DFT results

formula & space group & method & result \\
\hline
NbTe₂I₂ & C2/m, #12 & vdW-DF-cx & unit cell volume (20 atoms) 635.0 Å³ \\
Ge₃Si₃N₈ & Imm2, #44 & PET-MAD-S 1.6 (machine-learned potential) & unit cell volume 252.4 Å³; number of formula units Z 2 \\
PbZnSSe & P3m1 & PET-OMat-S (machine-learned potential) & unit cell volume 104.9 Å³; number of formula units Z 1 \\
PtAgIn₄ & P4/mmm, #123 & SevenNet-l3i5 (machine-learned potential) & unit cell volume 146.6 Å³; number of formula units Z 1; volume per atom 24.43 Å³ \\
Rb₂HgSnO₄ & P4/mmm, #123 & r²SCANh & unit cell volume (Z = 1) 139.7 Å³ \\
Y₄Pd₃Pb₄ & R3, #146 & r²SCAN & unit cell volume (hexagonal axes) 874.2 Å³; number of atoms in the cell 33; volume per atom 26.49 Å³ \\
Ba4Mg2Cd2SbAs3F4 & Cmm2 & r²SCAN & unit cell volume (Z = 2) 769.0 Å³; volume per atom 24.03 Å³ \\
La₂Mn₂CGe₂ & C2/m, #12 & PET-OMat-S (machine-learned potential) & unit cell volume (Z = 2) 263.0 Å³; volume per atom 18.79 Å³ \\
YIr2O6 & C2/m & r²SCAN & unit cell volume 445.3 Å³; number of formula units Z 4 \\
Nb₉FeRu₂ & C2/m, #12 & HSE06 & unit cell volume 390.7 Å³; number of formula units Z 2 \\
YMnFeGe₂ & I4̄m2, #119 & MACE-MPA-0 (machine-learned potential) & unit cell volume (Z = 2) 165.8 Å³ \\
rocksalt magnesium sulfide & - & optB88-vdW & unit cell volume (Z = 4) 144.0 Å³ \\